Computed values

According to LDA, wurtzite AlAs has a volume of the conventional unit cell of 89.52 Å³, a number of formula units Z of 2 and a volume per atom of 22.38 Å³.
At the PBE level, Zn3Cd2S4Se [Cm] shows a volume of the conventional unit cell of 467.8 Å³ and a number of formula units Z of 2.
At the PBEsol level, B2 Ni1 W2 [No. 71] shows a volume of the conventional unit cell (Z = 2) of 101.7 Å³.
At the PBEsol level, Ca1 Mg4 Y1 [No. 216] shows a volume of the conventional unit cell (24 atoms) of 630.9 Å³.
According to PET-MAD-S 1.6 (machine-learned potential), Ag1 Pt1 Ti1 [No. 129] has a volume of the conventional unit cell (6 atoms) of 98.53 Å³.
According to PBEsol, Nb3SnGe5 [C2] has a volume of the conventional unit cell (18 atoms) of 299.5 Å³.
According to LDA, Cd1 Cu1 In1 S3 [No. 8] has a volume of the conventional unit cell of 257.5 Å³, a number of formula units Z of 2 and a volume per atom of 21.46 Å³.
At the PET-OMAD-S+D3(BJ) (machine-learned potential) level, Al2B4N3P3 [Amm2] shows a volume of the conventional unit cell (Z = 2) of 299.1 Å³.
At the PBEsol level, Hg2 Mg1 Se3 [No. 71] shows a volume of the conventional unit cell of 268.0 Å³ and a number of atoms in the cell of 12.
At the r2SCAN level, H1 K2 S4 Sb1 Zn1 [No. 2] shows a volume of the conventional unit cell of 445.7 Å³, a number of formula units Z of 2 and a volume per atom of 24.76 Å³.
At the PBEsol level, Cd1 P1 Sb1 [No. 24] shows a volume of the conventional unit cell (12 atoms) of 306.0 Å³ and a volume per atom of 25.50 Å³.
At the r2SCAN level, HfZrO [P3m1] shows a volume of the conventional unit cell (3 atoms) of 47.06 Å³.
According to MACE-MPA-0 (machine-learned potential), Ru2 Si2 Sm1 [No. 139] has a volume of the conventional unit cell (10 atoms) of 172.5 Å³.
According to r2SCAN, Ni4 O8 Si1 Ti1 [No. 216] has a volume of the conventional unit cell of 548.4 Å³ and a number of atoms in the cell of 56.
At the r²SCAN+rVV10 level, Ce1 I6 K2 [No. 148] shows a volume of the conventional unit cell (hexagonal axes, 27 atoms) of 1183 Å³.
At the LDA level, Cl1 H1 K2 S1 [No. 11] shows a volume of the conventional unit cell (10 atoms) of 236.6 Å³.
According to PBEsol, Ba1 Bi4 O12 Sr1 [No. 10] has a volume of the conventional unit cell of 300.3 Å³ and a number of formula units Z of 1.
According to MACE-MPA-0 (machine-learned potential), Al2 Ge1 O7 Si1 [No. 8] has a volume of the conventional unit cell of 237.1 Å³ and a number of atoms in the cell of 22.
According to PBEsol, Al1 O6 Sc2 Y1 [No. 187] has a volume of the conventional unit cell of 121.8 Å³ and a number of atoms in the cell of 10.
According to r2SCAN, Hg2Pb2SSe3 [P3m1] has a volume of the conventional unit cell of 265.9 Å³ and a number of atoms in the cell of 8.
At the r2SCAN level, layered perovskite KSr2Nb3O10 shows a volume of the conventional unit cell of 927.4 Å³, a number of formula units Z of 4 and a volume per atom of 14.49 Å³.
At the PBE+D3(BJ) level, SnPtS4 [P3m1] shows a volume of the conventional unit cell of 123.0 Å³ and a number of formula units Z of 1.
At the r2SCAN level, BeCo2O4 [P63mc] shows a volume of the conventional unit cell (28 atoms) of 226.0 Å³.
According to PBEsol, half-Heusler ScPdBi has a volume of the conventional unit cell of 264.7 Å³ and a number of formula units Z of 4.
At the MACE-MPA-0+D3(BJ) (machine-learned potential) level, O4 Si1 Sn1 [No. 20] shows a volume of the conventional unit cell (24 atoms) of 382.9 Å³ and a volume per atom of 15.96 Å³.
According to r2SCAN, Al2 P1 Sb1 [No. 122] has a volume of the conventional unit cell of 393.0 Å³ and a number of formula units Z of 4.
At the HSE06+D3 level, Pt1 S1 Se3 Zr1 [No. 6] shows a volume of the conventional unit cell of 135.4 Å³ and a number of formula units Z of 1.
According to revTPSS, Ir1 Pt1 [No. 166] has a volume of the conventional unit cell (hexagonal axes, Z = 3) of 87.14 Å³.
At the optB88-vdW level, Se2 Si1 [No. 164] shows a volume of the conventional unit cell (Z = 1) of 67.23 Å³.
At the r2SCAN level, Co3 In1 Y2 [No. 194] shows a volume of the conventional unit cell (Z = 2) of 216.2 Å³ and a volume per atom of 18.02 Å³.
According to r²SCAN+rVV10, Bi2 Sc1 Se4 [No. 166] has a volume of the conventional unit cell (hexagonal axes) of 554.1 Å³ and a number of atoms in the cell of 21.
At the MACE-MPA-0 (machine-learned potential) level, Ba1 Mo1 O6 P1 [No. 149] shows a volume of the conventional unit cell of 128.0 Å³ and a number of atoms in the cell of 9.